Simulation summary

C4H10CoKN2O7 [P2/c, no. 13] / r2SCAN+U+rVV10 / stiffness coefficient c44: 4.0 GPa / stiffness coefficient c55: 10.3 GPa / stiffness coefficient c66: 0.0 GPa / stiffness coefficient c15: 1.5 GPa / stiffness coefficient c25: 0.9 GPa / stiffness coefficient c35: -0.5 GPa
V2HfSrO8 [C2/m, no. 12] / vdW-DF2 / me*: 1.29 mₑ
CeNa3Sb2S6 [C2/m, no. 12] / r²SCAN / mean atomic volume: 23.5 Å³/atom
hexagonal BN (0001) on a rhombohedral RhF3 (0001) substrate / r2SCAN+rVV10 / work of interfacial separation: 0.427 J m-2 / closest atomic contact across the interface: 2.19 Å / interface dipole potential step ΔV: -3.32 eV